{"compound": "La2MgNiO6", "space_group": "C2/m", "method": "r2SCAN+SOC", "valence spin splitting [meV]": 0.00, "valence spin splitting coefficient α [eV Å]": 0.00, "conduction spin splitting [meV]": 0.00, "conduction spin splitting coefficient α [eV Å]": 0.00}
{"compound": "MgSbO2Cl", "space_group": "P21/m", "method": "r2SCAN+SOC", "valence spin splitting [meV]": 0.00, "valence spin splitting coefficient α [eV Å]": 0.00, "conduction spin splitting [meV]": 0.00, "conduction spin splitting coefficient α [eV Å]": 0.00}
{"compound": "Cd4SiS6", "space_group": "Cc", "method": "r2SCAN+SOC", "valence spin splitting [meV]": 0.00, "conduction spin splitting [meV]": 0.00}
{"compound": "RbAgB2Br8", "space_group": "R-3", "method": "r2SCAN+SOC", "valence spin splitting [meV]": 0.00, "valence spin splitting coefficient α [eV Å]": 0.00, "conduction spin splitting [meV]": 0.00, "conduction spin splitting coefficient α [eV Å]": 0.00}
{"compound": "Ba2ZrSe4", "space_group": "P2_1/m", "method": "r2SCAN+SOC", "valence spin splitting [meV]": 0.00, "valence spin splitting coefficient α [eV Å]": 0.00, "conduction spin splitting [meV]": 0.00, "conduction spin splitting coefficient α [eV Å]": 0.00}
{"compound": "FER-type zeolite silicon dioxide", "space_group": "Immm", "method": "r2SCAN+SOC", "valence spin splitting [meV]": 0.00, "valence spin splitting coefficient α [eV Å]": 0.00, "conduction spin splitting [meV]": 0.00, "conduction spin splitting coefficient α [eV Å]": 0.00}
{"compound": "(NH4)3Zr2(SO4)F9·2H2O", "space_group": "C2/m", "method": "r2SCAN+SOC", "valence spin splitting [meV]": 0.00, "valence spin splitting coefficient α [eV Å]": 0.00, "conduction spin splitting [meV]": 0.00, "conduction spin splitting coefficient α [eV Å]": 0.00}
{"compound": "InGeO3", "space_group": "P-31m", "method": "r2SCAN+SOC", "valence spin splitting [meV]": 0.00, "valence spin splitting coefficient α [eV Å]": 0.00, "conduction spin splitting [meV]": 0.00, "conduction spin splitting coefficient α [eV Å]": 0.00}
{"compound": "C6PF15", "space_group": "R-3", "method": "r2SCAN+SOC", "valence spin splitting [meV]": 0.00, "valence spin splitting coefficient α [eV Å]": 0.00, "conduction spin splitting [meV]": 0.00, "conduction spin splitting coefficient α [eV Å]": 0.00}
{"compound": "C13H9N3O5", "space_group": "P2_1", "method": "r2SCAN+SOC", "valence spin splitting [meV]": 0.00, "conduction spin splitting [meV]": 0.00}